## triclinic C₁₀H₂₄Cu₂N₄O₈ (P-1)
PET-OMat-S+D3(BJ) (machine-learned potential) results
remark: not the ground state
unit cell volume: 409.0 Å³
number of atoms in the cell: 48

## cubic Cs₂SiCl₆ (Fm-3m)
r2SCAN meta-GGA results
unit cell volume: 1086 Å³
number of atoms in the cell: 36

## ScInGa2N4 (P2/m)
PET-MAD-S 1.6+D3(BJ) (machine-learned potential) results
unit cell volume (8 atoms): 84.03 Å³
volume per atom: 10.50 Å³

## FeZrF7 (P21)
r2SCAN+U+rVV10 results
unit cell volume (72 atoms): 912.2 Å³